{"formula": "non-crystalline TaO (atomic ratio Ta:O = 28.6:71.4)", "case": "Ta-site As (As_Ta), mean of the individual site values", "xc": "hybrid DFT (HSE06)", "remark": "this method missed its lab check; a learned potential made the glass; only 1 of 6 sites gave a value", "vertical level above valence band (charge 0 to +1) [eV]": -0.27, "vertical level below conduction band (charge 0 to +1) [eV]": 5.06}
{"formula": "non-crystalline HfSiNO (atomic ratio Hf:Si:N:O = 18.2:18.2:18.2:45.5)", "case": "O-site C (C_O), mean of the individual site values", "xc": "hybrid DFT (HSE06)", "remark": "this method missed its lab check in oxides; a learned potential made the glass", "vertical level above valence band (charge +2 to +1) [eV]": 3.17, "vertical level below conduction band (charge +2 to +1) [eV]": 1.21, "vertical level above valence band (charge +1 to +2) [eV]": 0.60, "vertical level below conduction band (charge +1 to +2) [eV]": 3.79, "vertical level above valence band (charge +1 to 0) [eV]": 3.58, "vertical level below conduction band (charge +1 to 0) [eV]": 0.80}
{"formula": "non-crystalline SiNO (atomic ratio Si:N:O = 40:40:20)", "case": "Si-site Mo (Mo_Si), mean of the individual site values", "xc": "hybrid DFT (HSE06)", "remark": "this method missed its lab check in oxides; a learned potential made the glass", "vertical level above valence band (charge +2 to +1) [eV]": 1.56, "vertical level below conduction band (charge +2 to +1) [eV]": 3.21, "vertical level above valence band (charge +1 to 0) [eV]": 2.55, "vertical level below conduction band (charge +1 to 0) [eV]": 2.14, "vertical level above valence band (charge 0 to +1) [eV]": 0.63, "vertical level below conduction band (charge 0 to +1) [eV]": 4.05}
{"formula": "non-crystalline ZrO (atomic ratio Zr:O = 33.3:66.7)", "case": "Zr-site Be (Be_Zr), mean of the individual site values", "xc": "hybrid DFT (HSE06)", "remark": "this method missed its lab check; a learned potential made the glass; only 2 of 6 sites gave a value", "vertical level above valence band (charge -1 to -2) [eV]": 2.69, "vertical level below conduction band (charge -1 to -2) [eV]": 2.44}
{"formula": "non-crystalline SiNO (atomic ratio Si:N:O = 36.4:18.2:45.5)", "case": "Si-site Sb (Sb_Si), mean of the individual site values", "xc": "hybrid DFT (HSE06)", "remark": "this method missed its lab check in oxides; a learned potential made the glass; HSE06 spreads holes too much in silica", "vertical level above valence band (charge +1 to 0) [eV]": 3.75, "vertical level below conduction band (charge +1 to 0) [eV]": 1.71, "vertical level above valence band (charge 0 to +1) [eV]": 0.10, "vertical level below conduction band (charge 0 to +1) [eV]": 5.33, "vertical level above valence band (charge 0 to -1) [eV]": 3.78, "vertical level below conduction band (charge 0 to -1) [eV]": 1.65}
{"formula": "non-crystalline Si₃N₄", "case": "Si-site Se (Se_Si), mean of the individual site values", "xc": "hybrid DFT (HSE06)", "remark": "this method missed its lab check in oxides; a learned potential made the glass; only 3 of 6 sites gave a value", "vertical level above valence band (charge 0 to -1) [eV]": 3.62, "vertical level below conduction band (charge 0 to -1) [eV]": 0.46}
{"formula": "non-crystalline InGaZnO (atomic ratio In:Ga:Zn:O = 14.3:14.3:14.3:57.1)", "case": "O-site C (C_O), mean of the individual site values", "xc": "hybrid DFT (HSE06)", "remark": "this method missed its lab check; a learned potential made the glass; only 1 of 6 sites gave a value", "vertical level above valence band (charge +1 to 0) [eV]": 3.27, "vertical level below conduction band (charge +1 to 0) [eV]": -0.48}
{"formula": "non-crystalline HfSiO (atomic ratio Hf:Si:O = 16.7:16.7:66.7)", "case": "Hf-site Fe (Fe_Hf), mean of the individual site values", "xc": "hybrid DFT (HSE06)", "remark": "this method missed its lab check; a learned potential made the glass; only 3 of 6 sites gave a value", "vertical level above valence band (charge -1 to 0) [eV]": 0.24, "vertical level below conduction band (charge -1 to 0) [eV]": 5.68}
{"formula": "amorphous ZrSiO4", "case": "interstitial H, mean over sites", "xc": "hybrid DFT (HSE06)", "remark": "this method missed its lab check; a learned potential made the glass", "vertical level above valence band (charge -1 to 0) [eV]": 0.51, "vertical level below conduction band (charge -1 to 0) [eV]": 5.04}
{"formula": "non-crystalline LaHfO (atomic ratio La:Hf:O = 18.2:18.2:63.6)", "case": "O monovacancy (V_O), mean of the individual site values", "xc": "hybrid DFT (HSE06)", "remark": "this method missed its lab check; a learned potential made the glass; only 3 of 6 sites gave a value", "vertical level above valence band (charge -1 to -2) [eV]": 5.45, "vertical level below conduction band (charge -1 to -2) [eV]": -0.13}
{"formula": "non-crystalline LaAlO (atomic ratio La:Al:O = 20:20:60)", "case": "La-site Bi (Bi_La), mean of the individual site values", "xc": "hybrid DFT (HSE06)", "remark": "this method missed its lab check; a learned potential made the glass", "vertical level above valence band (charge +1 to 0) [eV]": 2.06, "vertical level below conduction band (charge +1 to 0) [eV]": 3.24, "vertical level above valence band (charge -1 to 0) [eV]": 2.17, "vertical level below conduction band (charge -1 to 0) [eV]": 3.10}